Computed values

V(NH3)3F3 [No. 14]; r2SCAN+U+rVV10 shifted to the HSE06 gap; long-wavelength refractive index 1.52; ion-clamped dielectric constant 2.30; refractive index n (λ = 589 nm) 1.53; optical anisotropy Δn in the long-wavelength limit 0.018; birefringence (λ = 589 nm) 0.018; Abbe number (νd) 66
InHf3F15 [No. 167]; r²SCAN; G-modulus 54.1 GPa; elastic modulus (E) 139 GPa; ν 0.28; theoretical density 6.67 g/cm³; B 104 GPa; universal elastic anisotropy (AU) 3.3
Mg2SeS [No. 115], T = 600 K; r²SCAN; lattice thermal conductivity κL in the a direction 9.8 W/(m K); b-axis lattice thermal conductivity 9.8 W/(m K); lattice part of the thermal conductivity along c 7.7 W/(m K)
KAgF2 [No. 194]; LDA (VWN); hole effective mass mh* harmonically averaged over directions 5.219 m_e
alpha-arsenic triselenide; HSE06 + spin-orbit coupling; thermopower of the undoped material at 900 K assuming DOS-proportional scattering 273 μV K⁻¹
Si22B54N18O6 glass (mass density 2.305 g cm⁻³); r2SCAN+rVV10 (remark: a learned potential made the glass); elastic modulus (E) 170 GPa; mean coordination number (MCN) 4.03; average bond length 1.806 Å; formation energy relative to the pure elements -0.332 eV per atom; p -2.3 GPa
SnBi2As3 [No. 139]; r2SCAN+rVV10; product of resistivity and electron mean free path along the least favourable axis 15.6 ×10⁻¹⁶ Ω m²
CdGa4As4S [R3m], Fe on Ga's site, site 3a at 0 0 0.6; r2SCAN with HSE06 band edges; number of unpaired electrons in the 0 charge state 5; number of unpaired electrons in the -1 charge state 4
SrCa5HfO8 [Immm]; HSE; calculated energy band gap 5.54 eV
Cd2SnSiP4 [I-4], P vacancy; DD-RSH-CAM; (+/0) CTL above the VBM 1.02 eV; (+/0) CTL below the CBM 0.96 eV; (0/−) CTL above the VBM 1.22 eV; (0/−) CTL below the CBM 0.76 eV
Pm-3m Cu3Au(111) on P63/mmc Sc2O2S(0001); r2SCAN+rVV10 (remark: this method failed a lab check: work of separation); work of separation 0.75 J m-2
Ta5Mn24 [I-43m]; r²SCAN; bulk modulus K 83 GPa